Formula; Symmetry; Theory; Remark; Result
AsIn3PSb; P3m1; PET-OMat-S (machine-learned potential); without LO-TO splitting; top zone-centre optical mode 287 cm-1
Ba2BiNRh; P4/mmm; r2SCAN+rVV10; -; "plasma frequency ωp 4.12 eV; square root of the mean-square Fermi velocity 6.76 ×10⁵ m/s; ρ0λ product 20.7 ×10⁻¹⁶ Ω m²; min. plasma freq. 1.82 eV; maximum Drude plasma frequency 6.66 eV; ρλ product along the best axis 8.36 ×10⁻¹⁶ Ω m²"